Calculated properties

rhombohedral CoNiGeSi₃ (No. 160) by HSE06 => cell volume V (hexagonal axes) 234.7 Å³, number of formula units Z 3
orthorhombic KLiNi₂O₄ (No. 63) by r2SCAN+U => cell volume V 319.7 Å³, number of formula units Z 4
rhombohedral Ti₆CSb (No. 148) by vdW-DF-cx => cell volume V (hexagonal axes, 24 atoms) 384.3 Å³, volume per atom 16.01 Å³
rhombohedral Sc₄MnPd₂Zn (No. 166) by r2SCAN => cell volume V (hexagonal axes) 417.0 Å³, number of formula units Z 3
cubic YGa₃ (No. 221) by r2SCAN => cell volume V (Z = 1) 76.57 Å³
orthorhombic Sc₅Hf₅Ge₆ (No. 38) by r2SCAN => cell volume V (Z = 2) 626.2 Å³
AgSb2 (P-3m1) by r2SCAN+rVV10 => cell volume V (3 atoms) 75.54 Å³
monoclinic RuWO₆ (No. 3) by r2SCAN+rVV10 => cell volume V (64 atoms) 763.5 Å³, volume per atom 11.93 Å³
monoclinic Pt₈AgAu (No. 10) by PBEsol => cell volume V (10 atoms) 153.3 Å³, volume per atom 15.33 Å³
rhombohedral Gd₃CmZr₄O₁₄ (No. 166) by r2SCAN => cell volume V (hexagonal axes, 66 atoms) 893.0 Å³
quicklime (CaO) by PET-OMat-S (machine-learned potential) => cell volume V (Z = 4) 113.4 Å³
tetragonal Nd₂Pd₅Ge₂ (No. 123) by r2SCAN => cell volume V (Z = 1) 166.9 Å³
orthorhombic In₃AsSb₂ (No. 44) by PBEsol => cell volume V (12 atoms) 388.9 Å³
monoclinic La₂SnTe (No. 15) by r2SCAN+rVV10 => cell volume V 1116 Å³, number of formula units Z 8
rhombohedral Yb₂SI₂ (No. 166) by r2SCAN+rVV10 => cell volume V (hexagonal axes) 459.1 Å³, number of atoms in the cell 15
MoSSe (P-6m2) by PBE+D3(BJ) => cell volume V 110.7 Å³, number of formula units Z 2, volume per atom 18.45 Å³